Simulation summary

## Al5RhW2 (P4/mmm)
DFT (PBE) results
volume per atom: 15.2 Å³/atom

## IrRu (P4/mmm)
DFT (PBE) results
volume per atom: 14.1 Å³/atom

## TaCr2O6 (P21)
r²SCAN+U+rVV10 fit to orders results
spin-wave bandwidth (total-energy mapping method): 247 meV
θCW (fit to energies of magnetic configurations): 715 K
magnon stiffness by total-energy mapping analysis: 149 meV Å²

## B1 SrS
r2SCAN meta-GGA results
electron effective mass m*: 0.42 m₀

## V3TiC4 (I4/mmm)
r2SCAN meta-GGA results
magnetic moment: 0.00 μB per atom

## CuFeO5P (C2/c)
r²SCAN+rVV10 results
calculated direct gap Eg^dir: 1.30 eV

## Pt6Pb2P (I4/mmm), (001) surface
RPBE results
C adsorption energy (RPBE): 3.33 eV
CH3 adsorption energy (RPBE): 1.06 eV
C adsorption energy minus CH3 adsorption energy (RPBE): 2.27 eV

## Ga3PO7 (R3m)
HSE06 hybrid DFT results
calculated minimum direct band gap: 5.377 eV

## BiPtBa2 (Fm-3m)
r2SCAN meta-GGA results
magnetic moment: 0.10 μB per atom

## SnHfS3 (R-3)
r²SCAN+rVV10 results
magnetic moment: 0.00 μB per atom

## NaCl-type SnP
PBE+rVV10L results
bulk modulus B0: 79 GPa

## In2ScLi (P4/mmm)
DFT (PBEsol) results
remark: the magnetic order is undecided
magnetic moment: 0.07 μB per atom

## AlSnF5 (Imma)
r²SCAN+rVV10 results
mass per unit volume: 3.61 g/cm^3
energy relative to competing phases: 116 meV atom⁻¹
energy of cohesion: 4.83 eV atom⁻¹

## CuIrNdGe2 (P4/nmm)
DFT (PBE) results
bulk modulus B0: 118 GPa

## IrScCu2S4 (Pm)
r2SCAN meta-GGA results
volume per atom: 16.9 Å³/atom

## NaGeOsO5 (C2/c)
r²SCAN+rVV10 results
maximum atomic magnetic moment μ_max: 1.11 μB
saturation magnetization: 0.00 T
lowest energy among non-FM spin configurations, referenced to FM: -205 meV per magnetic atom

## ZnLi2GeTe4 (I-4)
r²SCAN+rVV10, harmonic results
1D u_rms(Ge) at 298 K (r2SCAN+rVV10): 0.122 Å

## LuLa3O4Br4 (P4mm)
HSE06 hybrid DFT results
calculated direct gap Eg^dir: 5.23 eV

## SnPd2Mg (P63/mmc)
r2SCAN meta-GGA results
fraction of incident solar radiation absorbed by a flat surface: 31 %
negative of the ratio of the real to the imaginary part of the permittivity at 633 nm: 0.30
reflectivity R(λ = 633 nm): 54 %
daylight transmittance at a film thickness of 10 nm: 36 %
reflectance difference between polarizations at 633 nm: 13 points
intermediate principal plasma energy normalized to the largest: 1

## ScI3O9 (P63)
r2SCAN meta-GGA results
magnetic moment: 0.00 μB per atom

## Co2Cs2O5 (C2/m)
r²SCAN+U results
lowest energy among non-FM spin configurations, referenced to FM: -466 meV per magnetic atom

## Rb2NaInSb2 (Ibam)
DFT (PBE) results
heat of formation: -0.47 eV atom⁻¹

## ZrHfS2 (P63/mmc)
r2SCAN meta-GGA results
heat of formation: -1.45 eV atom⁻¹

## SnNi3 (Pmmn)
r2SCAN meta-GGA results
mass per unit volume: 9.76 g/cm^3
energy relative to competing phases: 14 meV atom⁻¹
energy of cohesion: 4.43 eV atom⁻¹
DOS at EF: 0.57 per eV per atom

## LaNi2Ge2 (I4/mmm)
PET-MAD-S 1.6 (machine-learned potential) results
volume per atom: 17.1 Å³/atom

## Ag2Te3Se (P-3m1), wavelength: 633, thickness: 10
DFT (PBEsol) results
minimum ħω_p over polarizations: 4.37 eV
reflectivity R(λ = 633 nm): 80 %
negative of the ratio of the real to the imaginary part of the permittivity at 633 nm: 1.24
lightness index L*: 92
colour coordinate a*: 0.00
CIE 1976 colour parameter b*: 0.00

## Nb2Si3C5 (Imm2), point defect B_{C} (site 3 of 3), x_B = 20%
DFT (PBEsol) results
mean density of states in a window of roughly ±0.4 eV centred on EF: 0.349 states/eV per atom

## scheelite-type Mo2YLiO8 (I-4)
r²SCAN+U results
heat of formation: -2.52 eV atom⁻¹

## delafossite CuInO2
PBEsol+U results
calculated E_gap: 0.41 eV

## GaInAs2 (P-4m2), same cell size and shape as InGaP2
HSE06+D3(BJ) results
calculated minimum direct band gap: 1.211 eV
observed: Ga0.5In0.5As (alloy, F-43m): band gap = 0.72 eV (polycrystal, 300 K, direct, n = 5e16 to 2.5e18 cm-3, photoconductivity)

## LaMgCd2 (Fm-3m)
r2SCAN meta-GGA results
ρph(300 K) along the best-conducting direction (r2SCAN): 16.78 μΩ-cm
maximum-to-minimum directional resistivity ratio from the r²SCAN functional: 1
r2SCAN electron-phonon resistivity at 77 K in the Ziman approximation: 3.46 μΩ-cm
r2SCAN phonon-limited TCR at room temperature: 0.35 % per K
Drude momentum relaxation time at room temperature calculated with r²SCAN: 12.5 fs
r2SCAN plasma frequency: 4.82 eV

## Bi3HgCa5 (P63/mcm)
r²SCAN+rVV10 results
heat of formation: -0.95 eV atom⁻¹